Calculated properties

Task: estimate the r²SCAN result for Y2FePtC in P4/mmm.
Answer: Y 4d electron count per atom (filled states) 2.0, Y 4d-band center vs. EF (occupied states) -2.53 eV, Fe 3d electron count per atom (filled states) 6.7, Fe 3d-band center vs. EF (occupied states) -2.21 eV, Pt 5d electron count per atom (filled states) 9.1 and Pt 5d-band center vs. EF (occupied states) -3.01 eV

Q: What does r²SCAN give for MgAu4Zn2Sn in #166?
A: The Au 5d electron count per atom (filled states) is 9.8, the Au 5d-band center vs. EF (occupied states) is -5.02 eV, the Zn 3d electron count per atom (filled states) is 10, the Zn 3d-band center vs. EF (occupied states) is -7.83 eV, the Sn 5s electron count per atom (filled states) is 1.8 and the Sn 5s-band center vs. EF (occupied states) is -7.11 eV.

Task: estimate the r²SCAN result for LaWO4F in #12.
Answer: La 5d electron count per atom (filled states) 1.0, La 5d-band center vs. VBM (occupied states) -2.55 eV, La 4f electron count per atom (filled states) 0.2, La 4f-band center vs. VBM (occupied states) -1.62 eV, W 5d electron count per atom (filled states) 3.1 and W 5d-band center vs. VBM (occupied states) -3.28 eV

Q: What does r²SCAN give for Ti6PdIn in #200?
A: The In 5p electron count per atom (filled states) is 2.8 and the In 5p-band center vs. EF (occupied states) is -2.51 eV.

Task: estimate the r²SCAN result for AgBi3O4Cl2 in #38.
Answer: Ag 4d electron count per atom (filled states) 9.9, Ag 4d-band center vs. VBM (occupied states) -1.33 eV, Bi 6s electron count per atom (filled states) 1.7, Bi 6s-band center vs. VBM (occupied states) -8.58 eV, Bi 6p electron count per atom (filled states) 1.4 and Bi 6p-band center vs. VBM (occupied states) -3.64 eV

Q: What does r²SCAN give for Ni2In-type europium(II) hydride?
A: The Eu 5d electron count per atom (filled states) is 1.5, the Eu 5d-band center vs. EF (occupied states) is -4.38 eV, the Eu 4f electron count per atom (filled states) is 6.9, the Eu 4f-band center vs. EF (occupied states) is -0.60 eV, the H 1s electron count per atom (filled states) is 1.1 and the H 1s-band center vs. EF (occupied states) is -4.57 eV.

Task: estimate the r²SCAN result for CaY2Mg6 in #191.
Answer: Y 4d electron count per atom (filled states) 2.6 and Y 4d-band center vs. EF (occupied states) -1.13 eV

Q: What does r²SCAN+rVV10 give for RbKRuCl6 in P312?
A: The Rb 4p electron count per atom (filled states) is 6.0, the Rb 4p-band center vs. VBM (occupied states) is -9.85 eV, the K 3p electron count per atom (filled states) is 6.0, the K 3p-band center vs. VBM (occupied states) is -12.32 eV, the Ru 4d electron count per atom (filled states) is 6.2 and the Ru 4d-band center vs. VBM (occupied states) is -3.43 eV.

Q: What does r²SCAN+rVV10 give for Ba3SrSb3 in #198?
A: The Ba 5p electron count per atom (filled states) is 6.0, the Ba 5p-band center vs. EF (occupied states) is -13.12 eV, the Sb 5s electron count per atom (filled states) is 1.8, the Sb 5s-band center vs. EF (occupied states) is -7.73 eV, the Sb 5p electron count per atom (filled states) is 4.8 and the Sb 5p-band center vs. EF (occupied states) is -0.85 eV.

Task: estimate the r²SCAN+U result for MnTaO4 in #2.
Answer: Mn 3d electron count per atom (filled states) 4.9, Mn 3d-band center vs. VBM (occupied states) -3.65 eV, Ta 5d electron count per atom (filled states) 2.3, Ta 5d-band center vs. VBM (occupied states) -4.50 eV, O 2p electron count per atom (filled states) 5.0 and O 2p-band center vs. VBM (occupied states) -3.34 eV

Q: What does r²SCAN give for Tb3Al in #221?
A: The Tb 5d electron count per atom (filled states) is 2.2, the Tb 5d-band center vs. EF (occupied states) is -1.28 eV, the Al 3p electron count per atom (filled states) is 2.4 and the Al 3p-band center vs. EF (occupied states) is -1.59 eV.

Q: What does r²SCAN+U give for CaLa2CrO6 in #2?
A: The O 2p electron count per atom (filled states) is 4.9 and the O 2p-band center vs. VBM (occupied states) is -2.33 eV.

Task: estimate the r²SCAN result for L12 TiIr3 in #221.
Answer: Ti 3d electron count per atom (filled states) 2.9, Ti 3d-band center vs. EF (occupied states) -2.59 eV, Ir 5d electron count per atom (filled states) 7.9 and Ir 5d-band center vs. EF (occupied states) -3.31 eV

Task: estimate the r²SCAN+rVV10 result for Tl3Sc2UTe6 in #12.
Answer: Tl 6s electron count per atom (filled states) 1.9, Tl 6s-band center vs. VBM (occupied states) -5.51 eV, Tl 6p electron count per atom (filled states) 1.1, Sc 3d electron count per atom (filled states) 1.7, Sc 3d-band center vs. VBM (occupied states) -2.63 eV and U 6d electron count per atom (filled states) 2.1

Task: estimate the r²SCAN result for Fe5IrAl6 in Cmmm.
Answer: Fe 3d electron count per atom (filled states) 6.9, Fe 3d-band center vs. EF (occupied states) -2.33 eV, Ir 5d electron count per atom (filled states) 8.2, Ir 5d-band center vs. EF (occupied states) -3.63 eV, Al 3p electron count per atom (filled states) 2.4 and Al 3p-band center vs. EF (occupied states) -4.31 eV

Task: estimate the r²SCAN result for HfTiCuAu in #99.
Answer: Hf 5d electron count per atom (filled states) 3.2, Hf 5d-band center vs. EF (occupied states) -1.87 eV, Ti 3d electron count per atom (filled states) 2.9, Ti 3d-band center vs. EF (occupied states) -1.49 eV, Cu 3d electron count per atom (filled states) 9.7 and Cu 3d-band center vs. EF (occupied states) -3.29 eV

Task: estimate the r²SCAN result for BaSrZnGa in F-43m.
Answer: Ga 4p electron count per atom (filled states) 3.2 and Ga 4p-band center vs. EF (occupied states) -0.81 eV

Task: estimate the r²SCAN+rVV10 result for BaTeSe in #44.
Answer: Se 4p electron count per atom (filled states) 5.0 and Se 4p-band center vs. EF (occupied states) -2.59 eV

Task: estimate the r²SCAN result for Zr2Ir5Ga in #55.
Answer: Ga 4p electron count per atom (filled states) 2.4 and Ga 4p-band center vs. EF (occupied states) -3.93 eV

Task: estimate the r²SCAN result for Hf2Nb3Ge4 in #62.
Answer: Hf 5d electron count per atom (filled states) 3.1, Hf 5d-band center vs. EF (occupied states) -2.81 eV, Nb 4d electron count per atom (filled states) 4.4, Nb 4d-band center vs. EF (occupied states) -2.69 eV, Ge 4s electron count per atom (filled states) 1.2 and Ge 4s-band center vs. EF (occupied states) -9.78 eV

Q: What does r²SCAN give for Ti8MnPd3 in #123?
A: The Ti 3d electron count per atom (filled states) is 2.9, the Ti 3d-band center vs. EF (occupied states) is -1.43 eV, the Mn 3d electron count per atom (filled states) is 5.8, the Mn 3d-band center vs. EF (occupied states) is -2.19 eV, the Pd 4d electron count per atom (filled states) is 9.2 and the Pd 4d-band center vs. EF (occupied states) is -4.08 eV.

Q: What does r²SCAN+rVV10 give for K3AcNp2Se6 in #12?
A: The K 3p electron count per atom (filled states) is 6.0, the K 3p-band center vs. VBM (occupied states) is -14.32 eV, the Ac 6d electron count per atom (filled states) is 1.8, the Ac 5f electron count per atom (filled states) is 0.4, the Ac 5f-band center vs. VBM (occupied states) is -2.39 eV and the Np 6d electron count per atom (filled states) is 1.9.

Task: estimate the r²SCAN+rVV10 result for TlBa2LaSe4 in #10.
Answer: Tl 6s electron count per atom (filled states) 1.9, Tl 6s-band center vs. VBM (occupied states) -4.17 eV, Tl 6p electron count per atom (filled states) 1.1, Ba 5p electron count per atom (filled states) 6.0, Ba 5p-band center vs. VBM (occupied states) -13.10 eV and La 5d electron count per atom (filled states) 1.7

Q: What does r²SCAN give for HfVAs in #62?
A: The Hf 5d electron count per atom (filled states) is 3.3, the Hf 5d-band center vs. EF (occupied states) is -2.93 eV, the V 3d electron count per atom (filled states) is 4.0, the V 3d-band center vs. EF (occupied states) is -1.93 eV, the As 4s electron count per atom (filled states) is 1.4 and the As 4s-band center vs. EF (occupied states) is -12.77 eV.